crystal; space group; case; method; remark; result
tetragonal ordered Mg0.5Cd0.5GeAs2; I-4; electrons; r²SCAN with spin–orbit coupling; -; "S at carrier concentration 1e+18 cm⁻³ and T = 300 K -167 μV K⁻¹; S at carrier concentration 1e+19 cm⁻³ and T = 300 K -53 μV K⁻¹; S at carrier concentration 1e+20 cm⁻³ and T = 300 K -60 μV K⁻¹"
stannite CuZn2GaS4; -; holes; HSE06 with spin–orbit coupling; -; "S at carrier concentration 1e+18 cm⁻³ and T = 300 K 560 μV K⁻¹; S at carrier concentration 1e+19 cm⁻³ and T = 300 K 367 μV K⁻¹; S at carrier concentration 1e+20 cm⁻³ and T = 300 K 203 μV K⁻¹; S at carrier concentration 1e+21 cm⁻³ and T = 300 K 77 μV K⁻¹"
rhombohedral Ba1 C2 O6 Zn1; R-3; holes; HSE06 with spin–orbit coupling; The holes are so heavy that they may hop rather than move in bands, which the calculation assumes; "S at carrier concentration 1e+18 cm⁻³ and T = 300 K 838 μV K⁻¹; S at carrier concentration 1e+19 cm⁻³ and T = 300 K 640 μV K⁻¹; S at carrier concentration 1e+20 cm⁻³ and T = 300 K 442 μV K⁻¹; S at carrier concentration 1e+21 cm⁻³ and T = 300 K 245 μV K⁻¹"
orthorhombic Br3 Cs1 Cu2; Cmcm; holes; r²SCAN with spin–orbit coupling; -; "S at carrier concentration 1e+18 cm⁻³ and T = 300 K 603 μV K⁻¹; S at carrier concentration 1e+19 cm⁻³ and T = 300 K 406 μV K⁻¹; S at carrier concentration 1e+20 cm⁻³ and T = 300 K 220 μV K⁻¹; S at carrier concentration 1e+21 cm⁻³ and T = 300 K 77 μV K⁻¹"
La2SnO5; Pbam; electrons; HSE06 with spin–orbit coupling; -; "S at carrier concentration 1e+18 cm⁻³ and T = 300 K -379 μV K⁻¹; S at carrier concentration 1e+19 cm⁻³ and T = 300 K -191 μV K⁻¹; S at carrier concentration 1e+20 cm⁻³ and T = 300 K -60 μV K⁻¹"
trigonal Ba1 Ga2 H2; P-3m1; holes; r²SCAN with spin–orbit coupling; The undoped crystal's own electrons and holes change the coefficient by 10 μV/K or more up to 10²⁰ per cm³ at 300 K, up to 10²⁰ at 600 K and up to 10²⁰ at 900 K, and the second set's often at heavier doping and lower temperature too. Those values, of which some even have their sign reversed, hang on the overlap, and on giving electrons and holes the same relaxation time. r2SCAN can close a real gap. HSE06 gives these bands no gap; "S at carrier concentration 1e+18 cm⁻³ and T = 300 K -16 μV K⁻¹; S at carrier concentration 1e+19 cm⁻³ and T = 300 K -15 μV K⁻¹; S at carrier concentration 1e+20 cm⁻³ and T = 300 K -7 μV K⁻¹; S at carrier concentration 1e+21 cm⁻³ and T = 300 K 19 μV K⁻¹"
hexagonal Ba1 Pb1 Zn1; P63/mmc; electrons; r²SCAN with spin–orbit coupling; The undoped crystal's own electrons and holes change the coefficient by 10 μV/K or more up to 10²¹ per cm³ at 300 K, up to 10²¹ at 600 K and up to 10²¹ at 900 K, and the second set's often at heavier doping and lower temperature too. Those values hang on the overlap, and on giving electrons and holes the same relaxation time. r2SCAN can close a real gap; "S at carrier concentration 1e+18 cm⁻³ and T = 300 K -30 μV K⁻¹; S at carrier concentration 1e+19 cm⁻³ and T = 300 K -30 μV K⁻¹; S at carrier concentration 1e+20 cm⁻³ and T = 300 K -31 μV K⁻¹; S at carrier concentration 1e+21 cm⁻³ and T = 300 K -37 μV K⁻¹"
rhombohedral Ag8 F6 S1; R-3; holes; r²SCAN with spin–orbit coupling; The undoped crystal's own electrons and holes change the coefficient by 10 μV/K or more up to 10¹⁸ per cm³ at 300 K, up to 10²⁰ at 600 K and up to 10²⁰ at 900 K, and the second set's often at heavier doping and lower temperature too. Those values, of which some even have their sign reversed, hang on the gap, and on giving electrons and holes the same relaxation time. r2SCAN usually makes a gap too narrow. HSE06 gives these bands a gap of 1.08 eV; "S at carrier concentration 1e+18 cm⁻³ and T = 300 K 619 μV K⁻¹; S at carrier concentration 1e+19 cm⁻³ and T = 300 K 462 μV K⁻¹; S at carrier concentration 1e+20 cm⁻³ and T = 300 K 272 μV K⁻¹; S at carrier concentration 1e+21 cm⁻³ and T = 300 K 120 μV K⁻¹"
monoclinic Ge1 K1 La1 S4; P21; holes; r²SCAN with spin–orbit coupling; -; "S at carrier concentration 1e+18 cm⁻³ and T = 300 K 577 μV K⁻¹; S at carrier concentration 1e+19 cm⁻³ and T = 300 K 379 μV K⁻¹; S at carrier concentration 1e+20 cm⁻³ and T = 300 K 186 μV K⁻¹; S at carrier concentration 1e+21 cm⁻³ and T = 300 K 29 μV K⁻¹"
monoclinic Ba3 Mo1 O6; P21/c; electrons; r²SCAN with spin–orbit coupling; -; "S at carrier concentration 1e+18 cm⁻³ and T = 300 K -548 μV K⁻¹; S at carrier concentration 1e+19 cm⁻³ and T = 300 K -355 μV K⁻¹; S at carrier concentration 1e+20 cm⁻³ and T = 300 K -187 μV K⁻¹; S at carrier concentration 1e+21 cm⁻³ and T = 300 K -64 μV K⁻¹"
cubic Al6 Ca4 O12 Te1; I-43m; electrons; r²SCAN with spin–orbit coupling; -; "S at carrier concentration 1e+18 cm⁻³ and T = 300 K -375 μV K⁻¹; S at carrier concentration 1e+19 cm⁻³ and T = 300 K -187 μV K⁻¹; S at carrier concentration 1e+20 cm⁻³ and T = 300 K -56 μV K⁻¹"
In4SeS5; Pmmn; electrons; HSE06 with spin–orbit coupling; -; "S at carrier concentration 1e+18 cm⁻³ and T = 300 K -254 μV K⁻¹; S at carrier concentration 1e+19 cm⁻³ and T = 300 K -94 μV K⁻¹; S at carrier concentration 1e+20 cm⁻³ and T = 300 K -25 μV K⁻¹"
Sr2AuAs; Fm-3m; holes; r²SCAN with spin–orbit coupling; The undoped crystal's own electrons and holes change the coefficient by 10 μV/K or more up to 10¹⁸ per cm³ at 600 K and up to 10¹⁹ at 900 K, and the second set's often at heavier doping and lower temperature too. Those values hang on the gap, and on giving electrons and holes the same relaxation time. r2SCAN usually makes a gap too narrow. HSE06 gives these bands a gap of 0.72 eV; "S at carrier concentration 1e+18 cm⁻³ and T = 300 K 465 μV K⁻¹; S at carrier concentration 1e+19 cm⁻³ and T = 300 K 271 μV K⁻¹; S at carrier concentration 1e+20 cm⁻³ and T = 300 K 111 μV K⁻¹; S at carrier concentration 1e+21 cm⁻³ and T = 300 K 59 μV K⁻¹"
monoclinic Au2 P3; C2/m; holes; r²SCAN with spin–orbit coupling; The undoped crystal's own electrons and holes change the coefficient by 10 μV/K or more up to 10²⁰ per cm³ at 300 K, up to 10²⁰ at 600 K and up to 10²⁰ at 900 K, and the second set's often at heavier doping and lower temperature too. Those values hang on the overlap, and on giving electrons and holes the same relaxation time. r2SCAN can close a real gap. HSE06 gives these bands no gap; "S at carrier concentration 1e+18 cm⁻³ and T = 300 K 8 μV K⁻¹; S at carrier concentration 1e+19 cm⁻³ and T = 300 K 11 μV K⁻¹; S at carrier concentration 1e+20 cm⁻³ and T = 300 K 31 μV K⁻¹; S at carrier concentration 1e+21 cm⁻³ and T = 300 K 25 μV K⁻¹"
rhombohedral Ho1 Rb1 Se2; R-3m; electrons; r²SCAN with spin–orbit coupling; -; "S at carrier concentration 1e+18 cm⁻³ and T = 300 K -529 μV K⁻¹; S at carrier concentration 1e+19 cm⁻³ and T = 300 K -332 μV K⁻¹; S at carrier concentration 1e+20 cm⁻³ and T = 300 K -151 μV K⁻¹; S at carrier concentration 1e+21 cm⁻³ and T = 300 K -41 μV K⁻¹"
monoclinic B1 Bi1 Ga2 O6; C2/c; electrons; HSE06 with spin–orbit coupling; -; "S at carrier concentration 1e+18 cm⁻³ and T = 300 K -655 μV K⁻¹; S at carrier concentration 1e+19 cm⁻³ and T = 300 K -457 μV K⁻¹; S at carrier concentration 1e+20 cm⁻³ and T = 300 K -260 μV K⁻¹; S at carrier concentration 1e+21 cm⁻³ and T = 300 K -84 μV K⁻¹"
La2BiInO7; Imma; holes; r²SCAN with spin–orbit coupling; -; "S at carrier concentration 1e+18 cm⁻³ and T = 300 K 550 μV K⁻¹; S at carrier concentration 1e+19 cm⁻³ and T = 300 K 353 μV K⁻¹; S at carrier concentration 1e+20 cm⁻³ and T = 300 K 172 μV K⁻¹; S at carrier concentration 1e+21 cm⁻³ and T = 300 K 55 μV K⁻¹"
Y2SiO5; P21/c; electrons; r²SCAN with spin–orbit coupling; -; "S at carrier concentration 1e+18 cm⁻³ and T = 300 K -544 μV K⁻¹; S at carrier concentration 1e+19 cm⁻³ and T = 300 K -349 μV K⁻¹; S at carrier concentration 1e+20 cm⁻³ and T = 300 K -174 μV K⁻¹; S at carrier concentration 1e+21 cm⁻³ and T = 300 K -70 μV K⁻¹"
hexagonal O9 Sr4 Ta2; P63/m; electrons; HSE06 with spin–orbit coupling; -; "S at carrier concentration 1e+18 cm⁻³ and T = 300 K -462 μV K⁻¹; S at carrier concentration 1e+19 cm⁻³ and T = 300 K -268 μV K⁻¹; S at carrier concentration 1e+20 cm⁻³ and T = 300 K -104 μV K⁻¹; S at carrier concentration 1e+21 cm⁻³ and T = 300 K -28 μV K⁻¹"
Ca3SiO; Imma; holes; r²SCAN with spin–orbit coupling; The undoped crystal's own electrons and holes change the coefficient by 10 μV/K or more up to 10¹⁸ per cm³ at 600 K and up to 10¹⁹ at 900 K, and the second set's often at heavier doping and lower temperature too. Those values hang on the gap, and on giving electrons and holes the same relaxation time. r2SCAN usually makes a gap too narrow. HSE06 gives these bands a gap of 0.58 eV; "S at carrier concentration 1e+18 cm⁻³ and T = 300 K 382 μV K⁻¹; S at carrier concentration 1e+19 cm⁻³ and T = 300 K 203 μV K⁻¹; S at carrier concentration 1e+20 cm⁻³ and T = 300 K 70 μV K⁻¹; S at carrier concentration 1e+21 cm⁻³ and T = 300 K 24 μV K⁻¹"
tetragonal Ba2 Bi1 Ca2 S1 Sb1; I4mm; holes; HSE06 with spin–orbit coupling; -; "S at carrier concentration 1e+18 cm⁻³ and T = 300 K 399 μV K⁻¹; S at carrier concentration 1e+19 cm⁻³ and T = 300 K 208 μV K⁻¹; S at carrier concentration 1e+20 cm⁻³ and T = 300 K 63 μV K⁻¹; S at carrier concentration 1e+21 cm⁻³ and T = 300 K 14 μV K⁻¹"
RbLiS; P4/nmm; electrons; HSE06 with spin–orbit coupling; -; "S at carrier concentration 1e+18 cm⁻³ and T = 300 K -354 μV K⁻¹; S at carrier concentration 1e+19 cm⁻³ and T = 300 K -169 μV K⁻¹; S at carrier concentration 1e+20 cm⁻³ and T = 300 K -49 μV K⁻¹"
AlPO4; P21; holes; HSE06 with spin–orbit coupling; -; "S at carrier concentration 1e+18 cm⁻³ and T = 300 K 710 μV K⁻¹; S at carrier concentration 1e+19 cm⁻³ and T = 300 K 512 μV K⁻¹; S at carrier concentration 1e+20 cm⁻³ and T = 300 K 314 μV K⁻¹; S at carrier concentration 1e+21 cm⁻³ and T = 300 K 124 μV K⁻¹"
monoclinic Cd1 Cu2 S3 Si1 Te1; Cm; holes; r²SCAN with spin–orbit coupling; The undoped crystal's own electrons and holes change the coefficient by 10 μV/K or more up to 10¹⁸ per cm³ at 900 K, and the second set's often at heavier doping and lower temperature too. Those values hang on the gap, and on giving electrons and holes the same relaxation time. r2SCAN usually makes a gap too narrow. HSE06 gives these bands a gap of 1.70 eV; "S at carrier concentration 1e+18 cm⁻³ and T = 300 K 611 μV K⁻¹; S at carrier concentration 1e+19 cm⁻³ and T = 300 K 414 μV K⁻¹; S at carrier concentration 1e+20 cm⁻³ and T = 300 K 224 μV K⁻¹; S at carrier concentration 1e+21 cm⁻³ and T = 300 K 77 μV K⁻¹"
α-(UO2)2(C2O4)(OH)2·2H2O; -; holes; HSE06 with spin–orbit coupling; -; "S at carrier concentration 1e+18 cm⁻³ and T = 300 K 683 μV K⁻¹; S at carrier concentration 1e+19 cm⁻³ and T = 300 K 485 μV K⁻¹; S at carrier concentration 1e+20 cm⁻³ and T = 300 K 291 μV K⁻¹; S at carrier concentration 1e+21 cm⁻³ and T = 300 K 119 μV K⁻¹"
monoclinic Ag1 Cd1 In1 S3; Cm; electrons; HSE06 with spin–orbit coupling; -; "S at carrier concentration 1e+18 cm⁻³ and T = 300 K -264 μV K⁻¹; S at carrier concentration 1e+19 cm⁻³ and T = 300 K -101 μV K⁻¹; S at carrier concentration 1e+20 cm⁻³ and T = 300 K -28 μV K⁻¹"
rhombohedral Ba2 Cl1 P1; R-3m; holes; r²SCAN with spin–orbit coupling; The undoped crystal's own electrons and holes change the coefficient by 10 μV/K or more up to 10¹⁸ per cm³ at 900 K, and the second set's often at heavier doping and lower temperature too. Those values hang on the gap, and on giving electrons and holes the same relaxation time. r2SCAN usually makes a gap too narrow. HSE06 gives these bands a gap of 1.81 eV; "S at carrier concentration 1e+18 cm⁻³ and T = 300 K 740 μV K⁻¹; S at carrier concentration 1e+19 cm⁻³ and T = 300 K 542 μV K⁻¹; S at carrier concentration 1e+20 cm⁻³ and T = 300 K 345 μV K⁻¹; S at carrier concentration 1e+21 cm⁻³ and T = 300 K 157 μV K⁻¹"
rhombohedral B6 C1; R-3m; electrons; r²SCAN with spin–orbit coupling; The undoped crystal's own electrons and holes change the coefficient by 10 μV/K or more up to 10²⁰ per cm³ at 300 K, up to 10²⁰ at 600 K and up to 10²¹ at 900 K, and the second set's often at heavier doping and lower temperature too. Those values, of which some even have their sign reversed, hang on the overlap, and on giving electrons and holes the same relaxation time. r2SCAN can close a real gap; "S at carrier concentration 1e+18 cm⁻³ and T = 300 K 46 μV K⁻¹; S at carrier concentration 1e+19 cm⁻³ and T = 300 K 46 μV K⁻¹; S at carrier concentration 1e+20 cm⁻³ and T = 300 K 40 μV K⁻¹; S at carrier concentration 1e+21 cm⁻³ and T = 300 K -15 μV K⁻¹"
rhombohedral Bi6 Ge1 Te10; R-3m; holes; r²SCAN with spin–orbit coupling; The undoped crystal's own electrons and holes change the coefficient by 10 μV/K or more up to 10¹⁹ per cm³ at 300 K, up to 10²⁰ at 600 K and up to 10²⁰ at 900 K, and the second set's often at heavier doping and lower temperature too. Those values, of which some even have their sign reversed, hang on the gap, and on giving electrons and holes the same relaxation time. r2SCAN usually makes a gap too narrow. HSE06 gives these bands a gap of 0.02 eV; "S at carrier concentration 1e+18 cm⁻³ and T = 300 K 42 μV K⁻¹; S at carrier concentration 1e+19 cm⁻³ and T = 300 K 213 μV K⁻¹; S at carrier concentration 1e+20 cm⁻³ and T = 300 K 121 μV K⁻¹; S at carrier concentration 1e+21 cm⁻³ and T = 300 K 12 μV K⁻¹"
Mg3Ti2O7; Cmc21; electrons; r²SCAN with spin–orbit coupling; -; "S at carrier concentration 1e+18 cm⁻³ and T = 300 K -686 μV K⁻¹; S at carrier concentration 1e+19 cm⁻³ and T = 300 K -488 μV K⁻¹; S at carrier concentration 1e+20 cm⁻³ and T = 300 K -295 μV K⁻¹; S at carrier concentration 1e+21 cm⁻³ and T = 300 K -136 μV K⁻¹"
monoclinic Cu2 Se3 Sn1 Te1 Zn1; Cm; electrons; r²SCAN with spin–orbit coupling; The undoped crystal's own electrons and holes change the coefficient by 10 μV/K or more up to 10¹⁹ per cm³ at 300 K, up to 10¹⁹ at 600 K and up to 10²⁰ at 900 K, and the second set's often at heavier doping and lower temperature too. Those values hang on the overlap, and on giving electrons and holes the same relaxation time. r2SCAN can close a real gap. HSE06 gives these bands a gap of 0.48 eV; "S at carrier concentration 1e+18 cm⁻³ and T = 300 K -44 μV K⁻¹; S at carrier concentration 1e+19 cm⁻³ and T = 300 K -104 μV K⁻¹; S at carrier concentration 1e+20 cm⁻³ and T = 300 K -55 μV K⁻¹"
orthorhombic Ag2 S3; Fdd2; holes; r²SCAN with spin–orbit coupling; The undoped crystal's own electrons and holes change the coefficient by 10 μV/K or more up to 10¹⁸ per cm³ at 900 K, and the second set's often at heavier doping and lower temperature too. Those values hang on the gap, and on giving electrons and holes the same relaxation time. r2SCAN usually makes a gap too narrow. HSE06 gives these bands a gap of 1.71 eV; "S at carrier concentration 1e+18 cm⁻³ and T = 300 K 430 μV K⁻¹; S at carrier concentration 1e+19 cm⁻³ and T = 300 K 237 μV K⁻¹; S at carrier concentration 1e+20 cm⁻³ and T = 300 K 83 μV K⁻¹"